1. Cu2VGe (space group P4/mmm, No. 123): DFT-r2SCAN unit cell volume (Z = 1) 50.78 Å³
2. ThTe (space group Pm-3m): DFT-PBE volume of the conventional unit cell 57.20 Å³, number of formula units Z 1
3. BiSbSe2I2 (space group P2_1/m, No. 11): PET-OMat-S+D3(BJ) (machine-learned potential) cell volume (12 atoms) 376.3 Å³, volume per atom 31.36 Å³
4. AgCsO (space group I4/mmm, No. 139): DFT (LDA) volume of the conventional unit cell (24 atoms) 604.2 Å³
5. Pt3SnTiSe10 (space group P3m1, No. 156): r2SCAN+rVV10 volume of the conventional unit cell (15 atoms) 336.5 Å³, volume per atom 22.43 Å³
6. tantalum trichloride (space group C2/m, No. 12): PET-OMat (a learned potential that was trained on PBE), at its own relaxed structure and not DFT's volume of the unit cell 427.0 Å³, number of atoms in the cell 16, volume per atom 26.69 Å³
7. SnGaYSi (space group P4/mmm, No. 123): DFT-r2SCAN cell volume V (Z = 2) 169.2 Å³, volume per atom 21.15 Å³
8. Pt4SiGe (space group Cmmm, No. 65): PET-OMAD-S (machine-learned potential) unit cell volume 189.9 Å³, number of formula units Z 2
9. La2MgPd4As3 (space group P-4m2): DFT-r2SCAN unit-cell volume (10 atoms) 198.0 Å³, volume per atom 19.80 Å³
10. In4Pd2Lu5 (space group Pbam, No. 55): DFT-r2SCAN conventional cell volume 503.1 Å³, number of atoms in the cell 22
11. K2TaO4H (space group Cm, No. 8): DFT-r2SCAN unit-cell volume 213.4 Å³, number of atoms in the cell 16
12. Sn2NiLi (space group Fm-3m, No. 225): DFT-r2SCAN unit cell volume (16 atoms) 277.9 Å³